Simulation summary

HSE06+SOC gives p-type carriers in AgGeNbO5 (space group C2/c, no. 15) (remark: The holes are so heavy that they may hop rather than move in bands, which the calculation assumes) a thermopower S with 1e+18 carriers/cm³ at 600 K of 801 uV/K, a thermopower S with 1e+19 carriers/cm³ at 600 K of 602 uV/K, a thermopower S with 1e+20 carriers/cm³ at 600 K of 404 uV/K and a thermopower S with 1e+21 carriers/cm³ at 600 K of 203 uV/K. r²SCAN+SOC gives p-type carriers in Y2MgGe2 (space group P4/mbm, no. 127) (remark: The undoped crystal's own electrons and holes change the coefficient by 10 μV/K or more up to 10²¹ per cm³ at 300 K, up to 10²¹ at 600 K and up to 10²¹ at 900 K, and the second set's often at heavier doping and lower temperature too. Those values hang on the overlap, and on giving electrons and holes the same relaxation time. r2SCAN can close a real gap. HSE06 gives these bands no gap) a thermopower S with 1e+18 carriers/cm³ at 600 K of 4 uV/K, a thermopower S with 1e+19 carriers/cm³ at 600 K of 4 uV/K, a thermopower S with 1e+20 carriers/cm³ at 600 K of 4 uV/K and a thermopower S with 1e+21 carriers/cm³ at 600 K of 3 uV/K. r²SCAN+SOC predicts that p-type carriers in Sr2ScNbO6 (space group C2/m, no. 12) has a thermopower S with 1e+18 carriers/cm³ at 600 K of 816 uV/K, a thermopower S with 1e+19 carriers/cm³ at 600 K of 617 uV/K, a thermopower S with 1e+20 carriers/cm³ at 600 K of 420 uV/K and a thermopower S with 1e+21 carriers/cm³ at 600 K of 227 uV/K. r²SCAN+SOC predicts that p-type carriers in SnGe2F6 (space group C2/c, no. 15) has a thermopower S with 1e+18 carriers/cm³ at 600 K of 732 uV/K, a thermopower S with 1e+19 carriers/cm³ at 600 K of 533 uV/K, a thermopower S with 1e+20 carriers/cm³ at 600 K of 335 uV/K and a thermopower S with 1e+21 carriers/cm³ at 600 K of 140 uV/K. r²SCAN+SOC predicts that p-type carriers in cubic dirubidium selenide (remark: The holes are so heavy that they may hop rather than move in bands, which the calculation assumes) has a thermopower S with 1e+18 carriers/cm³ at 600 K of 828 uV/K, a thermopower S with 1e+19 carriers/cm³ at 600 K of 629 uV/K, a thermopower S with 1e+20 carriers/cm³ at 600 K of 431 uV/K and a thermopower S with 1e+21 carriers/cm³ at 600 K of 235 uV/K. r²SCAN+SOC gives holes in ZnBeS2 (space group Cm) a thermopower S with 1e+18 carriers/cm³ at 600 K of 605 uV/K, a thermopower S with 1e+19 carriers/cm³ at 600 K of 408 uV/K, a thermopower S with 1e+20 carriers/cm³ at 600 K of 226 uV/K and a thermopower S with 1e+21 carriers/cm³ at 600 K of 111 uV/K. r²SCAN+SOC gives p-type carriers in Ga2TeS2 (space group I41md, no. 109) a thermopower S with 1e+18 carriers/cm³ at 600 K of 744 uV/K, a thermopower S with 1e+19 carriers/cm³ at 600 K of 546 uV/K, a thermopower S with 1e+20 carriers/cm³ at 600 K of 352 uV/K and a thermopower S with 1e+21 carriers/cm³ at 600 K of 170 uV/K. r²SCAN+SOC predicts that electron carriers in BaMg(SO4)2 (space group R-3, no. 148) has a thermopower S with 1e+18 carriers/cm³ at 600 K of -498 uV/K, a thermopower S with 1e+19 carriers/cm³ at 600 K of -303 uV/K, a thermopower S with 1e+20 carriers/cm³ at 600 K of -134 uV/K and a thermopower S with 1e+21 carriers/cm³ at 600 K of -81 uV/K. r²SCAN+SOC predicts that p-type carriers in orthorhombic silver indium diselenide (remark: The undoped crystal's own electrons and holes change the coefficient by 10 μV/K or more up to 10¹⁸ per cm³ at 600 K and up to 10¹⁹ at 900 K, and the second set's often at heavier doping and lower temperature too. Those values, of which some even have their sign reversed, hang on the gap, and on giving electrons and holes the same relaxation time. r2SCAN usually makes a gap too narrow. HSE06 gives these bands a gap of 0.99 eV) has a thermopower S with 1e+18 carriers/cm³ at 600 K of 453 uV/K, a thermopower S with 1e+19 carriers/cm³ at 600 K of 406 uV/K, a thermopower S with 1e+20 carriers/cm³ at 600 K of 227 uV/K and a thermopower S with 1e+21 carriers/cm³ at 600 K of 96 uV/K. HSE06+SOC gives electron carriers in LuY7O12 (space group I212121, no. 24) a thermopower S with 1e+18 carriers/cm³ at 600 K of -499 uV/K, a thermopower S with 1e+19 carriers/cm³ at 600 K of -303 uV/K and a thermopower S with 1e+20 carriers/cm³ at 600 K of -128 uV/K. HSE06+SOC gives electron carriers in C6H5NO7PbS (space group P-1, no. 2) (remark: The electrons are so heavy that they may hop rather than move in bands, which the calculation assumes) a thermopower S with 1e+18 carriers/cm³ at 600 K of -731 uV/K, a thermopower S with 1e+19 carriers/cm³ at 600 K of -532 uV/K, a thermopower S with 1e+20 carriers/cm³ at 600 K of -334 uV/K and a thermopower S with 1e+21 carriers/cm³ at 600 K of -130 uV/K. r²SCAN+SOC gives electron carriers in K2Ag4S3 (space group C2/m, no. 12) (remark: The undoped crystal's own electrons and holes change the coefficient by 10 μV/K or more up to 10¹⁸ per cm³ at 600 K and up to 10¹⁹ at 900 K, and the second set's often at heavier doping and lower temperature too. Those values hang on the gap, and on giving electrons and holes the same relaxation time. r2SCAN usually makes a gap too narrow. HSE06 gives these bands a gap of 0.88 eV) a thermopower S with 1e+18 carriers/cm³ at 600 K of -198 uV/K, a thermopower S with 1e+19 carriers/cm³ at 600 K of -249 uV/K and a thermopower S with 1e+20 carriers/cm³ at 600 K of -103 uV/K. r²SCAN+SOC predicts that p-type carriers in AgAsSe2 (space group R-3m, no. 166) (remark: The undoped crystal's own electrons and holes change the coefficient by 10 μV/K or more up to 10¹⁹ per cm³ at 300 K, up to 10²⁰ at 600 K and up to 10²⁰ at 900 K, and the second set's often at heavier doping and lower temperature too. Those values, of which some even have their sign reversed, hang on the gap, and on giving electrons and holes the same relaxation time. r2SCAN usually makes a gap too narrow. HSE06 gives these bands a gap of 0.36 eV) has a thermopower S with 1e+18 carriers/cm³ at 600 K of -16 uV/K, a thermopower S with 1e+19 carriers/cm³ at 600 K of 15 uV/K, a thermopower S with 1e+20 carriers/cm³ at 600 K of 201 uV/K and a thermopower S with 1e+21 carriers/cm³ at 600 K of 120 uV/K. HSE06+SOC gives electron carriers in Sr2(CN2)Cl2 (space group C2/m, no. 12) a thermopower S with 1e+18 carriers/cm³ at 600 K of -492 uV/K, a thermopower S with 1e+19 carriers/cm³ at 600 K of -296 uV/K, a thermopower S with 1e+20 carriers/cm³ at 600 K of -124 uV/K and a thermopower S with 1e+21 carriers/cm³ at 600 K of -65 uV/K. r²SCAN+SOC gives p-type carriers in Sr2(CN2)F2 (space group P-3m1, no. 164) (remark: The holes are so heavy that they may hop rather than move in bands, which the calculation assumes) a thermopower S with 1e+18 carriers/cm³ at 600 K of 896 uV/K, a thermopower S with 1e+19 carriers/cm³ at 600 K of 697 uV/K, a thermopower S with 1e+20 carriers/cm³ at 600 K of 499 uV/K and a thermopower S with 1e+21 carriers/cm³ at 600 K of 299 uV/K. r²SCAN+SOC gives electron carriers in gold monoiodide (space group P42/ncm, no. 138) a thermopower S with 1e+18 carriers/cm³ at 600 K of -674 uV/K, a thermopower S with 1e+19 carriers/cm³ at 600 K of -476 uV/K, a thermopower S with 1e+20 carriers/cm³ at 600 K of -284 uV/K and a thermopower S with 1e+21 carriers/cm³ at 600 K of -117 uV/K. r²SCAN+SOC gives electron carriers in FeAs4 (space group C2/m, no. 12) (remark: The undoped crystal's own electrons and holes change the coefficient by 10 μV/K or more up to 10¹⁸ per cm³ at 300 K, up to 10¹⁹ at 600 K and up to 10²⁰ at 900 K, and the second set's often at heavier doping and lower temperature too. Those values, of which some even have their sign reversed, hang on the gap, and on giving electrons and holes the same relaxation time. r2SCAN usually makes a gap too narrow. HSE06 gives these bands a gap of 0.66 eV) a thermopower S with 1e+18 carriers/cm³ at 600 K of 68 uV/K, a thermopower S with 1e+19 carriers/cm³ at 600 K of -186 uV/K, a thermopower S with 1e+20 carriers/cm³ at 600 K of -232 uV/K and a thermopower S with 1e+21 carriers/cm³ at 600 K of -141 uV/K. r²SCAN+SOC gives electron carriers in CaTi2O5 (space group C2, no. 5) a thermopower S with 1e+18 carriers/cm³ at 600 K of -631 uV/K, a thermopower S with 1e+19 carriers/cm³ at 600 K of -433 uV/K, a thermopower S with 1e+20 carriers/cm³ at 600 K of -241 uV/K and a thermopower S with 1e+21 carriers/cm³ at 600 K of -88 uV/K. HSE06+SOC gives p-type carriers in Zr2Ni2GaBi (space group I-42d, no. 122) a thermopower S with 1e+18 carriers/cm³ at 600 K of 379 uV/K, a thermopower S with 1e+19 carriers/cm³ at 600 K of 499 uV/K, a thermopower S with 1e+20 carriers/cm³ at 600 K of 308 uV/K and a thermopower S with 1e+21 carriers/cm³ at 600 K of 127 uV/K. HSE06+SOC predicts that electron carriers in In2GeTe (space group I-42d, no. 122) has a thermopower S with 1e+18 carriers/cm³ at 600 K of -176 uV/K and a thermopower S with 1e+19 carriers/cm³ at 600 K of -68 uV/K. HSE06+SOC gives p-type carriers in Bi2Ge2O7 (space group C2/m, no. 12) a thermopower S with 1e+18 carriers/cm³ at 600 K of 665 uV/K, a thermopower S with 1e+19 carriers/cm³ at 600 K of 467 uV/K, a thermopower S with 1e+20 carriers/cm³ at 600 K of 272 uV/K and a thermopower S with 1e+21 carriers/cm³ at 600 K of 105 uV/K. r²SCAN+SOC gives p-type carriers in Sr3Te2S (space group P-3m1, no. 164) a thermopower S with 1e+18 carriers/cm³ at 600 K of 513 uV/K, a thermopower S with 1e+19 carriers/cm³ at 600 K of 318 uV/K, a thermopower S with 1e+20 carriers/cm³ at 600 K of 148 uV/K and a thermopower S with 1e+21 carriers/cm³ at 600 K of 55 uV/K. r²SCAN+SOC predicts that electron carriers in Ba3ScTe5 (space group P63/mcm, no. 193) (remark: The undoped crystal's own electrons and holes change the coefficient by 10 μV/K or more up to 10²¹ per cm³ at 300 K, up to 10²¹ at 600 K and up to 10²¹ at 900 K, and the second set's often at heavier doping and lower temperature too. Those values, of which some even have their sign reversed, hang on the overlap, and on giving electrons and holes the same relaxation time. r2SCAN can close a real gap. HSE06 gives these bands no gap) has a thermopower S with 1e+18 carriers/cm³ at 600 K of 0 uV/K, a thermopower S with 1e+19 carriers/cm³ at 600 K of 0 uV/K, a thermopower S with 1e+20 carriers/cm³ at 600 K of 1 uV/K and a thermopower S with 1e+21 carriers/cm³ at 600 K of 24 uV/K. r²SCAN+SOC predicts that electron carriers in cubic perovskite caesium magnesium fluoride has a thermopower S with 1e+18 carriers/cm³ at 600 K of -480 uV/K, a thermopower S with 1e+19 carriers/cm³ at 600 K of -285 uV/K and a thermopower S with 1e+20 carriers/cm³ at 600 K of -114 uV/K. r²SCAN+SOC gives electron carriers in palladium(IV) fluoride (space group Fdd2, no. 43) (remark: The undoped crystal's own electrons and holes change the coefficient by 10 μV/K or more up to 10¹⁹ per cm³ at 900 K, and the second set's often at heavier doping and lower temperature too. Those values hang on the gap, and on giving electrons and holes the same relaxation time. r2SCAN usually makes a gap too narrow. HSE06 gives these bands a gap of 2.97 eV; The electrons are so heavy that they may hop rather than move in bands, which the calculation assumes) a thermopower S with 1e+18 carriers/cm³ at 600 K of -846 uV/K, a thermopower S with 1e+19 carriers/cm³ at 600 K of -647 uV/K, a thermopower S with 1e+20 carriers/cm³ at 600 K of -449 uV/K and a thermopower S with 1e+21 carriers/cm³ at 600 K of -248 uV/K. r²SCAN+SOC predicts that p-type carriers in Ag2BeSnSe4 (space group I-42m, no. 121) (remark: The undoped crystal's own electrons and holes change the coefficient by 10 μV/K or more up to 10¹⁸ per cm³ at 300 K, up to 10¹⁹ at 600 K and up to 10²⁰ at 900 K, and the second set's often at heavier doping and lower temperature too. Those values, of which some even have their sign reversed, hang on the gap, and on giving electrons and holes the same relaxation time. r2SCAN usually makes a gap too narrow. HSE06 gives these bands a gap of 0.64 eV) has a thermopower S with 1e+18 carriers/cm³ at 600 K of -88 uV/K, a thermopower S with 1e+19 carriers/cm³ at 600 K of 144 uV/K, a thermopower S with 1e+20 carriers/cm³ at 600 K of 273 uV/K and a thermopower S with 1e+21 carriers/cm³ at 600 K of 122 uV/K. r²SCAN+SOC predicts that electron carriers in Lu3NbO7 (space group P-1, no. 2) has a thermopower S with 1e+18 carriers/cm³ at 600 K of -727 uV/K, a thermopower S with 1e+19 carriers/cm³ at 600 K of -529 uV/K, a thermopower S with 1e+20 carriers/cm³ at 600 K of -332 uV/K and a thermopower S with 1e+21 carriers/cm³ at 600 K of -144 uV/K. HSE06+SOC predicts that p-type carriers in Ca2Bi2O2Se3 (space group C2/m, no. 12) has a thermopower S with 1e+18 carriers/cm³ at 600 K of 490 uV/K, a thermopower S with 1e+19 carriers/cm³ at 600 K of 297 uV/K, a thermopower S with 1e+20 carriers/cm³ at 600 K of 148 uV/K and a thermopower S with 1e+21 carriers/cm³ at 600 K of 53 uV/K. HSE06+SOC gives electron carriers in Tl2HgGeTe4 (space group I-42m, no. 121) a thermopower S with 1e+18 carriers/cm³ at 600 K of -301 uV/K, a thermopower S with 1e+19 carriers/cm³ at 600 K of -278 uV/K, a thermopower S with 1e+20 carriers/cm³ at 600 K of -131 uV/K and a thermopower S with 1e+21 carriers/cm³ at 600 K of -57 uV/K. r²SCAN+SOC gives p-type carriers in GaAl3N4 (space group P-43m, no. 215) a thermopower S with 1e+18 carriers/cm³ at 600 K of 804 uV/K, a thermopower S with 1e+19 carriers/cm³ at 600 K of 606 uV/K, a thermopower S with 1e+20 carriers/cm³ at 600 K of 408 uV/K and a thermopower S with 1e+21 carriers/cm³ at 600 K of 214 uV/K. HSE06+SOC predicts that p-type carriers in bismuth copper oxytelluride (space group P4/nmm, no. 129) has a thermopower S with 1e+18 carriers/cm³ at 600 K of -33 uV/K, a thermopower S with 1e+19 carriers/cm³ at 600 K of 133 uV/K, a thermopower S with 1e+20 carriers/cm³ at 600 K of 257 uV/K and a thermopower S with 1e+21 carriers/cm³ at 600 K of 98 uV/K. r²SCAN+SOC gives electron carriers in GeSiS3 (space group P21/c, no. 14) a thermopower S with 1e+18 carriers/cm³ at 600 K of -526 uV/K, a thermopower S with 1e+19 carriers/cm³ at 600 K of -330 uV/K and a thermopower S with 1e+20 carriers/cm³ at 600 K of -153 uV/K.